## In5Bi2Te (301) surface (I4/mcm)
r2SCAN+rVV10 results
specific surface energy: 0.46 J m⁻²

## NaNbTe2 (10-13) surface (P63/mmc)
r2SCAN+rVV10 results
remark: perhaps lowered by a distortion
specific surface energy: 0.50 J m⁻²

## LaI2Br (011) surface (Cmcm)
r2SCAN+rVV10 results
specific surface energy: 0.10 J m⁻²

## TlS (thallium monosulfide) (Fm-3m), (210) facet
PBEsol results
specific surface energy: 0.29 J m⁻²

## Y2AlGe3 (101) surface (Pnma), top layer Y, then Al and Ge
r2SCAN results
specific surface energy: 0.89 J m⁻²

## Ta3N (10-13) surface (P6322)
r2SCAN results
specific surface energy: 2.92 J m⁻²

## BaGa3AlThN6 (1-10) surface (P1)
r2SCAN results
remark: may be polar
specific surface energy: 1.21 J m⁻²

## CaCu2Zn9 (I41/amd), (321) surface
r2SCAN results
specific surface energy: 1.23 J m⁻²

## monoclinic BaBiO3 (C2/m), (100) surface
r2SCAN results
specific surface energy: 0.51 J m⁻²

## Y3IrO6 (0001) surface (R-3)
r2SCAN+rVV10 results
remark: may be polar
specific surface energy: 1.52 J m⁻²

## cubic Laves phase ZrCo2 (331) surface
r2SCAN results
specific surface energy: 2.33 J m⁻²

## Au4In (100) surface (I4/m), 9.9 Å thick
PBEsol results
specific surface energy: 1.00 J m⁻²

## LiDy2Ir2 (211) surface (Immm)
r2SCAN results
specific surface energy: 1.40 J m⁻²

## CoIr (101) surface (I41/amd)
r2SCAN results
specific surface energy: 2.47 J m⁻²

## MoSi2-type OsAl2 (110) surface
r2SCAN results
specific surface energy: 2.18 J m⁻²

## Si26BC24N (001) surface (Pm)
r2SCAN results
specific surface energy: 2.49 J m⁻²